DFT results

Q: What does r2SCAN give for a neutral Te vacancy in a sheet of AlGeTe3 (40-atom cell) (remark: doubtful)?
A: The CBM depth below vacuum is 4.08 eV.